Compound	Symmetry	Functional	Remark	Static permittivity
monoclinic BaSrCdSb2	Cm	PBEsol	doubtful	19